Computed values

[DFT-HSE06] MgOs2O6 in R3: formation enthalpy = -1.29 eV/atom
[r2SCAN-L] LaYSc₂O₈ in Cm, monoclinic (remark: doubtful: it includes the strain energy of another functional's geometry): formation enthalpy = -3.04 eV/atom
[DFT-r2SCAN] CaTiTaIr₂ in I4̄m2, tetragonal: formation enthalpy = -0.71 eV/atom
[DFT-HSE06] ordered Ta₁.₅Nb₁.₅Zn in R32, rhombohedral, (1,1) superlattice (remark: doubtful: it includes the strain energy of another functional's geometry): formation enthalpy = 0.05 eV/atom
[DFT-r2SCAN] Ti₂Fe₂CoRhGa₂ in P4̄m2, tetragonal: formation enthalpy = -0.47 eV/atom
[r2SCAN+U] BiU₃O₄ in P4/mmm, tetragonal: formation enthalpy = -2.88 eV/atom
[DFT-r2SCAN] Zr₃Ni₂Ge₄ in C2/m, monoclinic: formation enthalpy = -0.70 eV/atom
[r2SCAN+U] NiPtO3 in R-3: formation enthalpy = -0.92 eV/atom
[DFT-r2SCAN] Mg₂MoO₅ in C2, monoclinic: formation enthalpy = -2.56 eV/atom
[DFT-r2SCAN] Cu₅Si₂Se₇ in C2, monoclinic: formation enthalpy = -0.36 eV/atom
[r2SCAN+U] NaNiMn₁₂Fe₃W₆O₃₆ in P1, triclinic: formation enthalpy = -2.06 eV/atom
[r2SCAN+rVV10] K₂USe₃ in C2/m, monoclinic: formation enthalpy = -1.61 eV/atom